{"compound": "CaYRu2Si2", "space_group": "P4mm", "method": "r2SCAN meta-GGA", "volume [Å³ per atom]": 19.5}
{"compound": "Pd5PtIn6", "space_group": "Cmmm", "method": "r2SCAN meta-GGA", "width of hyperbolic range [eV]": 0.00, "mean interband ε2 from 800 to 2500 nm": 5.6}
{"compound": "LuSBr", "space_group": "Pmmn", "method": "r2SCAN and r2SCAN+rVV10", "static dielectric constant": 9.6}
{"compound": "SrMgSi", "space_group": "Pnma", "system": "interstitial H, in the growth that favours it most", "method": "r2SCAN with HSE06 band edges", "remark": "further charges may be stable", "formation energy with Fermi level at valence band top (charge +1) [eV]": 0.76, "formation energy with Fermi level at valence band top (charge -1) [eV]": 0.95}
{"compound": "LMP", "space_group": "Cmcm", "system": "(010) surface plane, top layer a half-occupied layer of O, then Li", "method": "r2SCAN+U", "moment within spheres of topmost atoms (Mn) [μB]": 4.18}
{"compound": "high-pressure uranium(VI) oxide", "system": "(210) surface plane", "method": "r2SCAN meta-GGA", "surface energy [J/m²]": 0.68}
{"compound": "YRhSb", "space_group": "Pnma", "system": "(201) surface plane", "method": "r2SCAN meta-GGA", "surface energy [J/m²]": 1.20}
{"compound": "HgZnO2", "space_group": "R-3m", "system": "(11-20) surface plane, 4.8 Å film", "method": "SevenNet-0+D3(BJ) (machine-learned potential)", "surface energy [J/m²]": 0.61}
{"compound": "VNi2Si3", "space_group": "Ibam", "method": "v2-sregTM", "density of states within about 0.4 eV of the Fermi level [states/eV per atom]": 0.545}
{"compound": "C12H8P8", "space_group": "P-1", "method": "r2SCAN+rVV10", "electrons per atom (filled shells, C 2p)": 3.1, "band centre from the valence band top (filled shells, C 2p) [eV]": -5.43, "electrons per atom (filled shells, H 1s)": 0.7, "band centre from the valence band top (filled shells, H 1s) [eV]": -6.10, "electrons per atom (filled shells, P 3p)": 3.3, "band centre from the valence band top (filled shells, P 3p) [eV]": -3.12}
{"compound": "Cu3AsS2Se2", "space_group": "Fmm2", "method": "DFT-LDA", "density of states within about 0.2 eV of the Fermi level [states/eV per atom]": 0.263}
{"compound": "LuScCu2O2Te2", "space_group": "P4mm", "method": "SevenNet-l3i5 (machine-learned potential)", "remark": "without LO-TO splitting", "highest zone-center phonon [cm⁻¹]": 480}
{"compound": "FeRuSi2", "space_group": "P4/mmm", "method": "r2SCAN meta-GGA", "mean Bader basin volume (Fe) [Å³]": 10.9, "mean Bader basin volume (Ru) [Å³]": 14.8, "mean Bader basin volume (Si) [Å³]": 9.8}
{"compound": "La3O3S", "space_group": "R-3", "system": "at 300 K", "method": "r2SCAN meta-GGA", "lattice thermal conductivity (a) [W/(m K)]": 9.5, "lattice thermal conductivity (b) [W/(m K)]": 9.5, "lattice thermal conductivity (c) [W/(m K)]": 6.0}
{"compound": "Sr8NiAu2", "space_group": "C2/m", "method": "r2SCAN meta-GGA", "field gradient Vzz (Ni) [×10²¹ V/m²]": -1.64, "quadrupole coupling size (Ni) [MHz]": 6.44, "highest NQR line (Ni) [MHz]": 3.28}
{"compound": "Pb5SSe2Te2", "space_group": "R3m", "method": "DFT-LDA", "volume [Å³ per atom]": 28.4}